Simulation summary

At the r2SCAN+rVV10 level, C$_{24}$H$_{24}$O$_{2}$S$_{6}$ (P$\bar{1}$) shows a unit-cell volume of 586.9 Å³ and a number of atoms in the cell of 56.